Computed values

Compound  Space group  Case  Theory  Remark  Result
Sc4SbAs3O12  R3m  -  PBEsol  -  stiffness matrix element C33 95.16 GPa; stiffness matrix element C44 22.29 GPa; largest normal-mode wavenumber at the simulation cell's Brillouin-zone center 739.5 cm⁻¹; ΔH_mix relative to ScAsO3 (R3m) and ScSbO3 (R3m) 2.295 meV atom⁻¹; Voigt-Reuss-Hill Poisson ratio ν_VRH 0.341; polycrystalline longitudinal elastic wave velocity v_l 5.627 km/s
GaU  Cmmm  Cmmm symmetry prior to relaxation  r2SCAN  doubtful  net spin moment 0.92 μB per atom
In5RuY3  P-62m  -  r2SCAN  -  stiffness coefficient c11 122 GPa; stiffness coefficient c12 47.4 GPa; stiffness coefficient c13 52.7 GPa; stiffness coefficient c33 118 GPa; stiffness coefficient c44 54.5 GPa
Zn2Mg2Ca3  C2/m  -  r2SCAN  -  Zn quadrupolar coupling constant C_Q (absolute value) 4.35 MHz; highest Zn NQR frequency 1.17 MHz
Ga3PtSc2  P3m1  -  r2SCAN  -  Bader volume averaged over Sc sites 11.4 Å3; Bader volume averaged over Pt sites 26.4 Å3; Bader volume averaged over Ga sites 19.5 Å3
Ba2Ru3B5  C2  -  r2SCAN  -  Im ε_inter at ħω = 0.5 eV 23; Im ε_inter at ħω = 0.75 eV 26; Im ε_inter at ħω = 1 eV 20; Im ε_inter at ħω = 1.25 eV 16; Im ε_inter at ħω = 1.5 eV 15; Im ε_inter at ħω = 2 eV 14
TiP2  Pnma  -  r2SCAN  -  axial thermal expansivity (1/a)(da/dT) at 300 K 11.0 10⁻⁶/K; coefficient of linear thermal expansion (CLTE) parallel to b at 300 K 9.9 10⁻⁶/K; linear thermal expansion coefficient along the c axis at 300 K 9.5 10⁻⁶/K
Pt2BaS3  P4_12_12  free holes  r2SCAN + spin-orbit coupling  The undoped crystal's own electrons and holes change the coefficient by 10 μV/K or more up to 10¹⁸ per cm³ at 900 K, and the second set's often at heavier doping and lower temperature too. Those values hang on the gap, and on giving electrons and holes the same relaxation time. r2SCAN usually makes a gap too narrow  Seebeck coefficient (1e+18 cm⁻³ doping, 900 K) 636 μV/K; Seebeck coefficient (1e+19 cm⁻³ doping, 900 K) 540 μV/K; Seebeck coefficient (1e+20 cm⁻³ doping, 900 K) 347 μV/K; Seebeck coefficient (1e+21 cm⁻³ doping, 900 K) 177 μV/K
Pd2PuPH  Cmcm  -  r2SCAN  -  modulus of the Pu atomic spin moment with SO coupling 4.63 μB
RuMn  Pm-3m  -  LDA  -  electronic density of states near the Fermi level (within about 0.2 eV) 0.721 states/eV per atom; Fermi-surface average of v_F 4.616 10⁵ m/s; spin polarisation of the electronic states near the Fermi level 64.93 %; maximum site-projected spin moment 2.767 μB
Au2ZnSb  R-3m  121Sb Mössbauer spectrum  r2SCAN  -  δ(Sb) relative to InSb -3.08 mm/s; quadrupolar coupling constant at the Sb nucleus -3.68 mm/s; Sb-site V_zz 8.40 ×10²¹ V/m²; η_Q(Sb) 0.00
Ti2Zr  Cmcm  -  r2SCAN  -  ε′(633 nm) 0.35; imaginary permittivity ε″ at 633 nm 27
ZnAuZr2  I4/mmm  -  r2SCAN  -  stiffness coefficient c11 143 GPa; stiffness coefficient c12 82.2 GPa; stiffness coefficient c13 109 GPa; stiffness coefficient c33 181 GPa; stiffness coefficient c44 73.0 GPa; stiffness coefficient c66 8.1 GPa
Bi2CaO5  Pbca  -  r2SCAN  -  E_hull 8 meV atom⁻¹; atomisation energy per atom 4.28 eV per atom; crystal density 7.27 g/cm3; SOC-corrected formation energy -1.561 eV per atom
PbO  Pmn2_1  -  r2SCAN+rVV10  without LO-TO splitting  highest-frequency Γ mode without LO–TO splitting 434 cm⁻¹
cubic CsPbCl3  Pm-3m  holes  HSE06 + spin-orbit coupling  -  Seebeck coefficient (1e+18 cm⁻³ doping, 300 K) 268 μV/K; Seebeck coefficient (1e+19 cm⁻³ doping, 300 K) 104 μV/K; Seebeck coefficient (1e+20 cm⁻³ doping, 300 K) 30 μV/K
AuBa4I2Br  P2/m  -  r2SCAN+rVV10  -  plasma energy ħω_p 1.85 eV; rms Fermi velocity ⟨v_F²⟩^(1/2) 3.17 ×10⁵ m/s; product of electrical resistivity ρ and carrier mean free path λ 48.5 ×10⁻¹⁶ Ω m²; minimum unscreened plasma frequency 1.54 eV; maximum plasma frequency 2.17 eV; product of resistivity and electron mean free path along the most favourable axis 37.6 ×10⁻¹⁶ Ω m²
Mn11Cu7O24  P1  -  r2SCAN+U  -  mean atomic volume 10.4 Å3/atom
Ga4Si2As2TeSe3  P3m1  -  vdW-DF3-opt2  -  formation energy per atom -0.32 eV per atom
Ag4SrSb2  R-3m  uniaxially strained by +3% along [11-20], zero transverse strain  r2SCAN  -  electronic density of states near the Fermi level (within about 0.2 eV) 0.110 states/eV per atom; strain energy per atom 6.844 meV atom⁻¹; σ (uniaxial, tension positive) 2.998 GPa
SnMg2O4  C2/m  -  TPSS  doubtful  reciprocal of the direction-averaged inverse hole effective mass 2.917 m₀
Pr4Na5Si4O16F  I-4  -  r2SCAN  -  n_o 1.732; index of refraction for c-polarized light 1.742
LaAsP4  P2_1/m  -  r2SCAN + spin-orbit coupling  The undoped crystal's own electrons and holes change the coefficient by 10 μV/K or more up to 10¹⁸ per cm³ at 300 K, up to 10¹⁹ at 600 K and up to 10²⁰ at 900 K, and the second set's often at heavier doping and lower temperature too. Those values, of which some even have their sign reversed, hang on the gap, and on giving electrons and holes the same relaxation time. r2SCAN usually makes a gap too narrow. HSE06 gives these bands a gap of 0.63 eV  Seebeck coefficient along the most conductive principal axis at 600 K without doping -38 μV/K; Seebeck coefficient along the most conductive principal axis at 900 K without doping -46 μV/K; intrinsic Seebeck coefficient along the second most conductive axis at 300 K -276 μV/K; intrinsic Seebeck coefficient along the second most conductive axis at 600 K -138 μV/K; intrinsic Seebeck coefficient along the second most conductive axis at 900 K -108 μV/K
GaZn2Lu3  P4/mmm  in the unit cell of Y3Zn2Ga  optB88-vdW  -  electronic density of states near the Fermi level (within about 0.2 eV) 0.773 states/eV per atom
NaFe2Mo2O8(OH)·H2O  Cm  -  r2SCAN+U  -  T_CW -23 K
ZrSc2Te4  C2/m  -  HSE06 with spin-orbit coupling  -  Δk_W of the Weyl points nearest E_F (HSE06) 0.00 Å⁻¹; base-10 logarithm of the electron carrier concentration per cubic centimeter at 300 K, calculated with the HSE06 hybrid functional 20.26
Sc4Mg23  F-43m  (331) surface  r2SCAN  -  γ_surf 0.82 J/m2
FeB-type TiSi  Pnma  dilute Pt solute  r2SCAN  it replaces Si; with a chemical potential of -0.59 eV for the replaced atom  enthalpy of solution from the pure element -0.20 eV
In2Pt2Y  P-3m1  -  r2SCAN  -  Fermi-level DOS including spin-orbit effects 0.27 per eV per atom
W2TaS6  Cm  substitutional P on the S site (P_S) (site 1 of 6), sublattice concentration 1/30  r2SCAN+D3(BJ)  -  ΔE_sub 1.98 eV
NpNa2Cs3Cl9  P-3m1  -  r2SCAN+U  -  E_hull 27 meV atom⁻¹; crystal density 3.44 g/cm3
YIn2Sc4N7  R3m  -  BEEF-vdW  -  reciprocal of the direction-averaged inverse hole effective mass 0.423 m₀